Simulation summary

TaAgCu4 (F-43m) was studied in vdW-DF, where its lowest optical phonon frequency at Γ (imaginary shown as negative) equals 81.78 cm⁻¹.

orthorhombic Li3Sc3Ag3Al2Ga (Imm2, No. 44) (+1% (001) biaxial strain, out-of-plane dimension fixed) was studied in DFT-PBEsol, where its lowest optical phonon frequency at Γ (imaginary shown as negative) equals 68.37 cm⁻¹.

tetragonal CuAlI4 (I-4, No. 82) was studied in DFT (LDA), where its lowest optical phonon frequency at Γ (imaginary shown as negative) equals 46.28 cm⁻¹.

Within PET-OMat-S (machine-learned potential), tetragonal Zr7Mo (I4/mmm, No. 139) is found to have a lowest optical phonon frequency at Γ (imaginary shown as negative) of 10.43 cm⁻¹.

Within DFT-r2SCAN, rhombohedral Na2SnGeCl6 (R3, No. 146) (-1.5% strain along [1-100], no Poisson relaxation) is found to have a lowest optical phonon frequency at Γ (imaginary shown as negative) of 41.16 cm⁻¹, a ⟨ε_∞⟩ of 2.872 and a directionally averaged long-wavelength refractive index of 1.695.

Within DFT-PBEsol, Ca6SnO8 (Fm-3m) (at 4.5 GPa) is found to have a lowest optical phonon frequency at Γ (imaginary shown as negative) of 132.0 cm⁻¹, a Tr(κ_L)/3 at 300 K of 10.81 W/mK and a directionally averaged lattice thermal conductivity at 300 K without isotope scattering of 10.99 W/mK.

antiperovskite tetramanganese nitride (ε_[001] = +1%, uniaxial) was studied in DFT-r2SCAN, where its lowest optical phonon frequency at Γ (imaginary shown as negative) equals 188.2 cm⁻¹.

Ge8SSe6Te (Cmmm) was studied in PET-OMAD-S (machine-learned potential), where its lowest optical phonon frequency at Γ (imaginary shown as negative) equals -86.76 cm⁻¹.

Within DFT-PBEsol, rhombohedral manganese metagermanate (MnGeO3) (R32, No. 155) (remark: not the ground state) is found to have a lowest optical phonon frequency at Γ (imaginary shown as negative) of 97.98 cm⁻¹.

Within BEEF-vdW, 1T-CrTe2 (P-3m1) is found to have a lowest optical phonon frequency at Γ (imaginary shown as negative) of 96.62 cm⁻¹.

Within PET-OMat-S (machine-learned potential), orthorhombic Ca2Mg2Au4AlGa (C222, No. 21) (under biaxial strain of -1.5% in the (010) plane) is found to have a lowest optical phonon frequency at Γ (imaginary shown as negative) of 32.39 cm⁻¹.

hexagonal YAuSi (P-62m, No. 189) was studied in PET-OMat-S (machine-learned potential), where its lowest optical phonon frequency at Γ (imaginary shown as negative) equals 46.96 cm⁻¹.